Calculations on tungsten pentoxide (W2O5) (C2/c) with DFT (r2SCAN) yield a total spin moment per formula unit of 0.00 μB.